Computed values

With AM05, we obtain for Ag₃AuCs₆I₂ [I4mm] a formation energy from the elements of -0.6 eV/atom.
With r2SCAN+rVV10, we obtain for C₈H₉ClO₂ [Pnma] an energy above hull (E_hull) of 241 meV per atom, an atomization energy per atom of 4.71 eV/atom and a volumetric mass density of 1.53 g/cm³.
With HSE06, we obtain for Li2MgSc4Ge2Si6O24 [P-1] (temperature: 300) a κL,c (300 K, BTE, HSE06) of 7.45 W/(m·K).
Calculations on Al₇Hf₆ [R3̄m] with r²SCAN yield a single-crystal elastic constant C11 of 261 GPa, a single-crystal elastic constant C12 of 51.0 GPa, a single-crystal elastic constant C13 of 65.7 GPa, a single-crystal elastic constant C33 of 237 GPa, a single-crystal elastic constant C44 of 95.4 GPa and a single-crystal elastic constant C14 of -4.1 GPa.
Calculations on Co₂IrNi₃ [C2/m] with r²SCAN yield a volume magnetization μ0M of 1.16 T and a spin polarization ratio at the Fermi level of -57 %.
Calculations on Cr on Y's site in YAG (Y3Al5O12) [Ia-3d] (in the growth that favours it most) with r2SCAN with HSE06 band edges (remark: further charges may be stable) yield a ΔEf(q = +3) with the Fermi energy at the VBM of 0.50 eV, a ΔEf(q = +2) with the Fermi energy at the VBM of -0.34 eV, a ΔEf(q = +1) with the Fermi energy at the VBM of 0.09 eV, a ΔEf(q = 0) with the Fermi energy at the VBM of 1.77 eV, a ΔEf(q = -1) with the Fermi energy at the VBM of 6.02 eV and a ΔEf(q = -2) with the Fermi energy at the VBM of 12.38 eV.
With r²SCAN, we obtain for HfIn [P4/mmm] a Vzz at the Hf nucleus of 15.8 ×10²¹ V/m², an electric field gradient asymmetry η at the hafnium nucleus of 0.00, an unsigned quadrupole coupling constant (QCC) of Hf of 1286 MHz, a highest Hf NQR frequency of 276 MHz, a Vzz at the In nucleus of -14.0 ×10²¹ V/m² and an electric field gradient asymmetry η at the indium nucleus of 0.00.
With r²SCAN, we obtain for BaNi3Al2 [P6/mmm] an imaginary part of the dielectric constant due to interband transitions at 3 eV of 11 and an imaginary part of the dielectric constant due to interband transitions at 5 eV of 6.7.